Computed values

crystal; symmetry; functional; result
InAlSb₂; P3m1, no. 156; PET-OMat-S (machine-learned potential); "cell volume (4 atoms) 133.1 Å³; volume per atom 33.29 Å³"
Sr2PtZn; R3m; PBEsol; "volume of the conventional unit cell (hexagonal axes) 383.0 Å³; number of formula units Z 3"
hafnium digermanide (HfGe₂); Fddd, no. 70; HSE06; "conventional cell volume 422.6 Å³; number of formula units Z 8"
TiO2-II; Pbcn; PBE; "cell volume 125.9 Å³; number of formula units Z 4; volume per atom 10.49 Å³"